First-principles data

formula; symmetry; system; functional; remark; surface ionization potential (IP) [eV]; measured
rhombohedral CoO8Cl2; R-3; freestanding sheet, 1 monolayer; HSE06; -; 9.30; -
BiAl(BO3)2; C2; (001) surface, ending in half a plane of Bi over O, from the bulk band edges; r2SCAN; -; 5.70; -
triclinic calcium arsenate fluoride apatite(001); -; top layer CaF, then As, from the bulk band edges; HSE06; -; 7.35; -
β-vanadium(V) oxide(102); -; top layer O, then V, O, O, O, 2 O, 2 V, 2 O, V and O, from the bulk band edges; r2SCAN+rVV10; -; 8.85; -
IrP3O9; P-1; (01-1) surface, ending in O over P, from the bulk band edges; HSE06; -; 8.79; -
tetragonal ZrBaN2(100); P4/nmm; top layer ZrBaN2, then ZrBaN2, from the bulk band edges; HSE06; -; 3.25; -
hexagonal V2Rb3Br9(10-11); P63/mmc; top layer Br, then Rb, from the bulk band edges; HSE06; -; 6.52; -
triclinic Yb2(C2O4)(HPO3)2·4H2O(100); P-1; top layer OH (out of OH2), then H (out of OH2) and O, from the bulk band edges; HSE06; -; 8.55; -
tetragonal ZrP2S8(001); P-4n2; top layer half a layer of S, then P, from the bulk band edges; HSE06; -; 6.50; -
tetragonal NpLi4O5(101); I4/m; top layer Li, then O, from the bulk band edges; r2SCAN; -; 4.64; -
CsCl-type cesium iodide(100); Pm-3m; top layer half a layer of Cs, then I, from the bulk band edges; HSE06; -; 4.07; CsI (Pm-3m): surface ionisation energy = 6.45 eV (photoelectric threshold)
AgRuO3; R-3; (01-12) surface, ending in O over Ru, from the bulk band edges; HSE06; -; 6.56; -
chalcopyrite-type zinc silicon phosphide(110); -; -; r2SCAN; -; 5.79; -
tetragonal zircon BiVO4; I41/amd; (100) surface, 3.7 Å film; SG4; -; 7.26; -
monoclinic W2CoCl10(001); Cc; top layer 5 Cl, then CoW2, from the bulk band edges; HSE06; -; 6.26; -
tetragonal ordered Mg0.5Cd0.5GeP2(101); I-4; top layer half a layer of P, then Mg, from the bulk band edges; HSE06; -; 5.17; -
orthorhombic ordered Ba0.5Sr0.5AgBi(120); Pnnm; -; r2SCAN+rVV10; -; 2.89; -
monoclinic RuPSe(001); P21/c; top layer P, then Se, from the bulk band edges; HSE06; -; 5.65; -
Janus SnSSe; P3m1; freestanding sheet, 1 monolayer; LDA; doubtful; 6.55; -
NiMnSe2; P-3m1; (10-12) surface, ending in Se over NiMn, from the bulk band edges; r2SCAN; -; 4.84; -
Cu4In3AlSe8; P1; (01-5) surface, ending in 2 Se over Cu4In3AlSe6, from the bulk band edges; r2SCAN; -; 5.09; -
monoclinic ordered Sn0.5Ge0.5(111); P21/m; -; r2SCAN; -; 4.29; -
orthorhombic CsHO(100); Pnma; 8.8 Å thick layer; HISS; -; 5.19; -
alpha-boron(10-11); R-3m; 4.0 Å thick layer; SOGGA; -; 5.19; -
rhombohedral magnesium hexafluorogermanate(10-11); R-3; top layer half a layer of Mg, then F, from the bulk band edges; r2SCAN; -; 11.19; -
monoclinic ordered In0.25Ga0.75Se0.75S0.25; Pm; freestanding sheet, number of layers: 2; PBEsol+D3(BJ); doubtful; 5.50; -
alpha-Ga4GeO8(001); C2/m; top layer O, then Ga, from the bulk band edges; r2SCAN; -; 8.30; -
rhombohedral ordered Sr0.5Ca0.5O(10-17); R-3m; top layer half a layer of Sr, then O, from the bulk band edges; HSE06; -; 4.05; -